Simulation summary

formula, space group, functional, result, experiment
SrNH, Pnma, r2SCAN+rVV10, density 4.17 g/cm3; signed distance to the hull of all other phases (positive above) -130 meV per atom; E_coh per atom 3.90 eV atom⁻¹, -
CrRuO4, P2_1/c, r2SCAN+U, density 5.86 g/cm3; electronic density of states at the Fermi level N(EF) 0.15 per eV per atom, -
Pr2O3, P6_3/mmc, DFT (r2SCAN), density 6.70 g/cm3, "Pr2O3 (hexagonal, P-3m1): density 7.07 g/cm³"
ThFeNi2Pt2, Cmmm, DFT (r2SCAN), density 13.79 g/cm3; signed distance to the hull of all other phases (positive above) 45 meV per atom; E_coh per atom 5.89 eV atom⁻¹; electronic density of states at the Fermi level N(EF) 0.44 per eV per atom, -
K4HCl2, R-3m, DFT-PBE, density 1.53 g/cm3; signed distance to the hull of all other phases (positive above) 39 meV per atom; E_coh per atom 2.39 eV atom⁻¹; electronic density of states at the Fermi level N(EF) 0.12 per eV per atom, -
CsCrF5, Pnma, r2SCAN+rVV10, density 4.07 g/cm3; signed distance to the hull of all other phases (positive above) -36 meV per atom; E_coh per atom 4.28 eV atom⁻¹, -
ReAlSi, P4/nmm, DFT (r2SCAN), density 9.89 g/cm3; signed distance to the hull of all other phases (positive above) -126 meV per atom; E_coh per atom 5.79 eV atom⁻¹, -
K3NbS4, Pnma, r2SCAN+rVV10, density 2.45 g/cm3; signed distance to the hull of all other phases (positive above) -157 meV per atom; E_coh per atom 4.18 eV atom⁻¹, -
GeAs2O4F2, P1, DFT-PBE, density 2.96 g/cm3; signed distance to the hull of all other phases (positive above) -6 meV per atom; E_coh per atom 4.34 eV atom⁻¹, -
Sr2Ca4N3Cl3, P-3m1, DFT (r2SCAN), density 3.31 g/cm3; signed distance to the hull of all other phases (positive above) 16 meV per atom; E_coh per atom 4.28 eV atom⁻¹, -
Ag3Bi5I12, R3, DFT (r2SCAN), density 5.74 g/cm3; signed distance to the hull of all other phases (positive above) 40 meV per atom; E_coh per atom 2.14 eV atom⁻¹, -
RbAuBi, Imma, r2SCAN+rVV10, density 7.89 g/cm3; signed distance to the hull of all other phases (positive above) 25 meV per atom; E_coh per atom 2.74 eV atom⁻¹; electronic density of states at the Fermi level N(EF) 0.05 per eV per atom, -